Simulation summary

We ran r²SCAN with HSE06 band edges on a S substitutional on P (S_P) in skutterudite CeFe4P12 (in the growth that favours it most) (remark: further charges may be stable) and found that its defect formation energy at mid-gap is 1.17 eV.